Computed values

Q: What does rev-vdW-DF2 give for monoclinic CaI6Sr2 (C2/m)?
A: The volume is 43.6 Å³/atom.

Q: What does r2SCAN give for orthorhombic Sr3Zn4 (Cmcm)?
A: The volume is 27.3 Å³/atom.